Computed values

When Pb₂CoPO₆ (space group Fm3̄m, #225) is calculated with PBEsol (remark: another spin order may be lower), the magnetic moment is 3.99 μB/formula unit.

When Tl₂TeO₆ (space group Pbcn, #60) is calculated with r2SCAN+rVV10, the total magnetic moment is 0.00 μB per formula unit.

When Sr₁₂Sn₄OS₁₅ (space group I4̄3m, #217) is calculated with r²SCAN, the net moment is 0.00 μB/formula unit.

When Fe2IrZn (space group P4/mmm) is calculated with WC (remark: other calculations of this phase find no net moment), the net moment is 5.88 μB per formula unit.

We ran rev-vdW-DF2 on Ca₄PbI₄ (space group C2/m, #12) and found that its net magnetic moment per formula unit is 0.00 μB.

When KMg₂(BF₄)F₄ (space group P2₁/m, #11) is calculated with r²SCAN, the total magnetic moment is 0.00 μB per formula unit.

We ran r²SCAN on RhPd₁₄Ga (space group Amm2, #38) and found that its total magnetic moment is 5.3 μB per formula unit.

We ran r2SCAN+rVV10 on CrH₂C₄PO₄ (space group Cmce, #64) and found that its magnetic moment per formula unit is 0.00 μB.

We ran r²SCAN on SrAlSn (space group Imm2, #44) and found that its total spin moment per formula unit is 0.00 μB.

When ZrCoPt₂ (space group I4/mmm, #139) is calculated with LDA, the net magnetic moment is 1.32 μB/formula unit.

We ran r2SCAN+rVV10 on La₈Bi₅Te (space group I4̄, #82) and found that its net magnetic moment per formula unit is 3.60 μB.

When L10 CoPt (space group P4/mmm) is calculated with WC, the magnetic moment is 2.20 μB per formula unit.

When Pb₃Cr₂(PO₄)₄ (space group P2₁/c, #14) is calculated with r2SCAN+U, the net moment per formula unit is 0.00 μB.

We ran r2SCAN+rVV10 on KSbP2S6 (space group P212121) and found that its total spin moment per formula unit is 0.00 μB.

We ran r²SCAN on CoNiAlSi (space group F4̄3m, #216) and found that its net magnetic moment is 0.00 μB per formula unit.

When CdSiP2 (space group Pmc21) is calculated with r²SCAN, the net magnetic moment per formula unit is 0.00 μB.